Computed values

Formula & Space group & Theory & Result \\
\hline
ScRuAl$_2$O$_6$ & R3 & PET-OMat-S (machine-learned potential) & cell volume (hexagonal axes, Z = 3) 301.1 Å³ \\
RbLi2Bi & R-3m & PET-MAD-S 1.6 (machine-learned potential) & unit-cell volume (hexagonal axes) 384.6 Å³; number of formula units Z 3 \\
Ti3SnO8 & C2/m & HSE06 & cell volume V (24 atoms) 308.6 Å³; volume per atom 12.86 Å³ \\
MnNi3Be4 & P4/mmm & r2SCAN+rVV10 & cell volume 72.32 Å³; number of atoms in the cell 8 \\
MnRh$_2$Al$_4$ & R$\bar{3}$m & r2SCAN & unit cell volume (hexagonal axes) 309.8 Å³; number of formula units Z 3; volume per atom 14.75 Å³ \\
Ga3In2P4Sb & Cm & HSE03 & cell volume 480.4 Å³; number of formula units Z 2 \\
Ba$_6$HfO$_8$ & Fm$\bar{3}$m & HSE06 & cell volume (Z = 4) 1235 Å³ \\
FeNiO$_2$ & C2/m & RPBE & unit cell volume (8 atoms) 79.11 Å³; volume per atom 9.889 Å³ \\